Computed values

r2SCAN+rVV10 run on P₂TeO₇ (space group P-1, no. 2), 300 K finished: a-axis κ_ph within one 100 nm crystallite = 2.1 W/m-K, phonon thermal conductivity in the b direction inside one 100 nm grain = 2.2 W/m-K, lattice contribution to the thermal conductivity along c within one grain of size 100 nm = 1.6 W/m-K
r2SCAN+rVV10 run on AgGaTeSe (space group Cc, no. 9), 300 K finished: a-axis κ_ph within one 100 nm crystallite = 0.74 W/m-K, phonon thermal conductivity in the b direction inside one 100 nm grain = 0.72 W/m-K, lattice contribution to the thermal conductivity along c within one grain of size 100 nm = 0.74 W/m-K
r2SCAN meta-GGA run on magnesium molybdenum oxide Mg₃MoO₆ (space group R3, no. 146), 300 K finished: a-axis κ_ph within one 100 nm crystallite = 4.6 W/m-K, phonon thermal conductivity in the b direction inside one 100 nm grain = 4.6 W/m-K, lattice contribution to the thermal conductivity along c within one grain of size 100 nm = 4.1 W/m-K
r2SCAN meta-GGA run on intermetallic SrMnSn (space group P4/nmm, no. 129), 300 K finished: a-axis κ_ph within one 100 nm crystallite = 3.4 W/m-K, phonon thermal conductivity in the b direction inside one 100 nm grain = 3.4 W/m-K, lattice contribution to the thermal conductivity along c within one grain of size 100 nm = 1.7 W/m-K
r2SCAN+U run on manganese palladium oxide Mn₂Pd₃O₈ (space group C2/m, no. 12), 600 K finished: a-axis κ_ph within one 100 nm crystallite = 3.1 W/m-K, phonon thermal conductivity in the b direction inside one 100 nm grain = 6.3 W/m-K, lattice contribution to the thermal conductivity along c within one grain of size 100 nm = 6.4 W/m-K
r2SCAN meta-GGA run on bismuth magnesium sulfide Bi₂MgS₄ (space group C2/m, no. 12), 300 K finished: a-axis κ_ph within one 100 nm crystallite = 1.3 W/m-K, phonon thermal conductivity in the b direction inside one 100 nm grain = 3.0 W/m-K, lattice contribution to the thermal conductivity along c within one grain of size 100 nm = 0.63 W/m-K
r2SCAN meta-GGA run on SrTiGe₂O₇ (space group C2, no. 5), 300 K finished: a-axis κ_ph within one 100 nm crystallite = 2.9 W/m-K, phonon thermal conductivity in the b direction inside one 100 nm grain = 2.1 W/m-K, lattice contribution to the thermal conductivity along c within one grain of size 100 nm = 3.2 W/m-K
r2SCAN+rVV10 run on Ba₃Se₂S (space group P-3m1, no. 164), 300 K finished: a-axis κ_ph within one 100 nm crystallite = 3.8 W/m-K, phonon thermal conductivity in the b direction inside one 100 nm grain = 3.8 W/m-K, lattice contribution to the thermal conductivity along c within one grain of size 100 nm = 3.5 W/m-K